| Formula | Space group | Functional | Result |
|---|---|---|---|
| CuLiBr2 | #115 | PBE+D3(BJ) | unit-cell volume (4 atoms) 87.54 Å³ |
| NbTaC2 | #187 | GGA-PBE | conventional cell volume 52.82 Å³; number of formula units Z 1; volume per atom 13.21 Å³ |
| SnPdSe2 | #166 | PET-OMat-S (machine-learned potential) | volume of the unit cell (hexagonal axes) 264.8 Å³; number of atoms in the cell 12; volume per atom 22.07 Å³ |
| Ba2Ir3PdSn4 | P-4m2 | r2SCAN meta-GGA | unit cell volume (Z = 1) 236.4 Å³ |
| AlBeBa2O3N | #12 | r2SCAN+rVV10 | volume of the conventional unit cell (32 atoms) 459.2 Å³ |
| ordered In0.25Ga0.75Sb0.25As0.75 | #6 | SevenNet-0 (machine-learned potential) | unit cell volume 213.0 Å³; number of atoms in the cell 8 |
| CdGeN2 | #156 | GGA-PBEsol | cell volume 53.79 Å³; number of atoms in the cell 4 |
| PtZrHf2 | #123 | DFT-LDA | cell volume 76.09 Å³; number of formula units Z 1; volume per atom 19.02 Å³ |
| orthorhombic GaLiSe2 | - | MS2 | cell volume V 372.3 Å³; number of formula units Z 4 |
| Zn3Pt2Sc | #191 | HSEsol | volume of the unit cell 95.21 Å³; number of formula units Z 1 |
| Ga2La3Ge2 | #12 | r2SCAN meta-GGA | unit cell volume (Z = 2) 363.3 Å³; volume per atom 25.95 Å³ |
| KLaZrTiO6 | I-4 | MACE-MPA-0 (machine-learned potential) | cell volume V (20 atoms) 263.3 Å³ |